Computed values

Crystal	Symmetry	System	Theory	Result	experimental value
NaCoPu2O8	Cmmm	-	r2SCAN	ΔE_hull 150 meV atom⁻¹; atomisation energy per atom 5.13 eV atom⁻¹; density of states at the Fermi level 0.04 per eV per atom; bare Sommerfeld coefficient 1.1 mJ/(mol K²); density 7.68 g/cm^3; formation energy E_f calculated with spin–orbit coupling (SOC) -2.294 eV atom⁻¹	-
Rb2CuVO4	P2_1/m	-	PET-MAD, harmonic, on a structure that the potential relaxed and DFT didn't	ω_upper/ω_lower of the lowest phonon gap (MLIP, 1 if none) 1.17; EZP (ML potential) 55.1 meV atom⁻¹; vibrational entropy at 298 K from a machine-learning potential 247.2 J/(mol K)	-
MnPd3	Fm-3m	-	r2SCAN	ΔE_hull 70 meV atom⁻¹; atomisation energy per atom 4.18 eV atom⁻¹; density of states at the Fermi level 0.29 per eV per atom; bare Sommerfeld coefficient 2.68 mJ/(mol K²); density 10.3 g/cm^3	-
BaNbO2N	P4mm	-	r2SCAN	Cv(50 K) 20.0 J/(mol K); Cv(100 K) 48.5 J/(mol K); Cv(200 K) 83.5 J/(mol K); Cv(298 K) 100.0 J/(mol K); Cv(600 K) 116.5 J/(mol K); Cv(1000 K) 121.5 J/(mol K)	-
BaCd11	I41/amd	-	r2SCAN	ΔE_hull 0.0 meV atom⁻¹; atomisation energy per atom 1.35 eV atom⁻¹; density of states at the Fermi level 0.20 per eV per atom; bare Sommerfeld coefficient 5.8 mJ/(mol K²); density 8.09 g/cm^3	density = 8.15 g/cm³ (BaCd11 type, X-ray density, X-ray diffraction)
MoNiRu	Cmcm	-	r2SCAN	ΔE_hull 41 meV atom⁻¹; atomisation energy per atom 5.53 eV atom⁻¹; density of states at the Fermi level 0.84 per eV per atom; bare Sommerfeld coefficient 5.94 mJ/(mol K²); density 10.79 g/cm^3	-
VPd2Cu	P4/mmm	-	PBEsol	lowest ω_opt(Γ) (< 0 if imaginary) 109.9 1/cm; mean coefficient of linear thermal expansion at room temperature 10.75 10⁻⁶/K; heat-capacity-weighted average of the mode Grüneisen parameters at room temperature 2.144; isobaric heat capacity Cp at room temperature 98.44 J/(mol K); S(298.15 K) 131.12 J/(mol K)	-
spinel MgSc2Se4	-	-	r2SCAN	Cv(50 K) 49.7 J/(mol K); Cv(100 K) 109.2 J/(mol K); Cv(200 K) 151.9 J/(mol K); Cv(298 K) 163.8 J/(mol K); Cv(600 K) 171.5 J/(mol K); Cv(1000 K) 173.6 J/(mol K)	-
TiNiIn5	P4/mmm	-	r2SCAN	ΔE_hull 92 meV atom⁻¹; atomisation energy per atom 3.17 eV atom⁻¹; density of states at the Fermi level 0.33 per eV per atom; bare Sommerfeld coefficient 5.39 mJ/(mol K²); density 7.88 g/cm^3	-
Lu2HfO5	Pnma	-	r2SCAN, harmonic	upper-to-lower edge frequency ratio of the lowest phonon band gap (r2SCAN, 1 if no gap) 1; r2SCAN ZPE 59.5 meV atom⁻¹; phonon entropy at 298 K calculated with r2SCAN 187.2 J/(mol K)	-
Ba6GaBr5	C2/m	-	r2SCAN+rVV10	ΔE_hull 6 meV atom⁻¹; atomisation energy per atom 3.67 eV atom⁻¹; density of states at the Fermi level 0.40 per eV per atom; bare Sommerfeld coefficient 11.3 mJ/(mol K²); density 4.81 g/cm^3	-
LaIrPtGa2	P4/nmm	-	r2SCAN	ΔE_hull 0.0 meV atom⁻¹; atomisation energy per atom 5.47 eV atom⁻¹; density of states at the Fermi level 0.47 per eV per atom; bare Sommerfeld coefficient 5.55 mJ/(mol K²); density 11.52 g/cm^3; formation energy E_f calculated with spin–orbit coupling (SOC) -0.967 eV atom⁻¹	-
Sc2Cr2CSi2	C2/m	pressure: 16 GPa	PBEsol+DMFT	electronic specific heat coefficient 7.126 mJ/(mol K²)	-
MgFe6Ge4	R-3m	-	r2SCAN	ΔE_hull 50 meV atom⁻¹; atomisation energy per atom 4.16 eV atom⁻¹; density of states at the Fermi level 0.35 per eV per atom; bare Sommerfeld coefficient 9.0 mJ/(mol K²); density 7.24 g/cm^3	-
rhombohedral La2NiMnO6	-	-	r2SCAN+U	phonon entropy at 50 K 15 J/(mol K); phonon entropy at 100 K 54 J/(mol K); phonon entropy at 200 K 140 J/(mol K); phonon entropy at 298 K 212 J/(mol K); phonon entropy at 600 K 366 J/(mol K); phonon entropy at 1000 K 488 J/(mol K)	-
CsSc(SeO3)2	Pnma	-	r2SCAN	Cv(50 K) 59 J/(mol K); Cv(100 K) 106 J/(mol K); Cv(200 K) 163 J/(mol K); Cv(298 K) 194 J/(mol K); Cv(600 K) 231 J/(mol K); Cv(1000 K) 242 J/(mol K)	-
Ce2U2O7	Fd-3m	-	r2SCAN+U	ΔE_hull 46 meV atom⁻¹; density of states at the Fermi level 0.017 per eV per atom; bare Sommerfeld coefficient 0.4 mJ/(mol K²); density 8.33 g/cm^3; density of states at the Fermi level with spin-orbit coupling 0.06 per eV per atom	-
Co3B(100) surface	Pnma	5.1 Å thick layer	PBEsol+DMFT	electronic specific heat coefficient 78.16 mJ/(mol K²)	-
TiCrB4	P6/mmm	constrained to the MnCrB4 lattice	PBEsol+DMFT	electronic specific heat coefficient 9.816 mJ/(mol K²)	-
Rb2TiTeO6	R3	-	r2SCAN	phonon entropy at 50 K 25 J/(mol K); phonon entropy at 100 K 72 J/(mol K); phonon entropy at 200 K 157 J/(mol K); phonon entropy at 298 K 228 J/(mol K); phonon entropy at 600 K 378 J/(mol K); phonon entropy at 1000 K 500 J/(mol K)	-
Ba6PtIn2	P2_1/c	-	r2SCAN	ΔE_hull 31 meV atom⁻¹; atomisation energy per atom 3.02 eV atom⁻¹; density of states at the Fermi level 0.57 per eV per atom; bare Sommerfeld coefficient 12.06 mJ/(mol K²); density 4.83 g/cm^3; formation energy E_f calculated with spin–orbit coupling (SOC) -0.488 eV atom⁻¹	-
TiFeCoSi	P42/mmc	-	PBEsol+DMFT	electronic specific heat coefficient 8.872 mJ/(mol K²)	-
La3MgN3	P4/mmm	-	r2SCAN	ΔE_hull 61 meV atom⁻¹; atomisation energy per atom 5.23 eV atom⁻¹; density of states at the Fermi level 0.41 per eV per atom; bare Sommerfeld coefficient 6.72 mJ/(mol K²); density 5.94 g/cm^3	-
CsSbS2	P2_1/c	-	r2SCAN+rVV10	phonon entropy at 50 K 38.4 J/(mol K); phonon entropy at 100 K 80.0 J/(mol K); phonon entropy at 200 K 136.0 J/(mol K); phonon entropy at 298 K 172.8 J/(mol K); phonon entropy at 600 K 240.4 J/(mol K); phonon entropy at 1000 K 291.2 J/(mol K)	-
PdPtBi	C2/m	-	r2SCAN	ΔE_hull 43 meV atom⁻¹; atomisation energy per atom 4.21 eV atom⁻¹; density of states at the Fermi level 0.45 per eV per atom; bare Sommerfeld coefficient 3.21 mJ/(mol K²); density 13.89 g/cm^3; formation energy E_f calculated with spin–orbit coupling (SOC) -0.110 eV atom⁻¹	-
RhPd2Bi4	C2/m	-	r2SCAN	ΔE_hull 35 meV atom⁻¹; atomisation energy per atom 3.48 eV atom⁻¹; density of states at the Fermi level 0.45 per eV per atom; bare Sommerfeld coefficient 7.35 mJ/(mol K²); density 11.4 g/cm^3; formation energy E_f calculated with spin–orbit coupling (SOC) -0.173 eV atom⁻¹	-
Sc4GeTe2Se	P2/m	-	r2SCAN	ΔE_hull 6 meV atom⁻¹; atomisation energy per atom 4.79 eV atom⁻¹; density of states at the Fermi level 0.44 per eV per atom; bare Sommerfeld coefficient 8.32 mJ/(mol K²); density 5.27 g/cm^3; formation energy E_f calculated with spin–orbit coupling (SOC) -1.402 eV atom⁻¹	-
Sc2InYN4	P2/m	-	PBEsol	lowest ω_opt(Γ) (< 0 if imaginary) 113.4 1/cm; mean coefficient of linear thermal expansion at room temperature 8.884 10⁻⁶/K; heat-capacity-weighted average of the mode Grüneisen parameters at room temperature 1.874; isobaric heat capacity Cp at room temperature 163.04 J/(mol K); S(298.15 K) 155.20 J/(mol K)	-
Zr5Si3B	P6_3/mcm	-	a learned potential, harmonic, at constant volume, without any electrons' part, on a structure that the potential relaxed and DFT didn't	harmonic heat capacity at 298 K by a learned potential 196.2 J/(mol K)	-
VRh3	R-3m	-	PBEsol+DMFT	electronic specific heat coefficient 6.408 mJ/(mol K²)	-
ordered Mg2Sn0.25Ge0.75	Pm-3m	-	PBEsol	mean coefficient of linear thermal expansion at room temperature 15.53 10⁻⁶/K; heat-capacity-weighted average of the mode Grüneisen parameters at room temperature 1.378; isobaric heat capacity Cp at room temperature 71.07 J/(mol K); S(298.15 K) 92.94 J/(mol K)	-
Ti2Cd	C2/m	-	PBEsol+DMFT	electronic specific heat coefficient 6.402 mJ/(mol K²)	-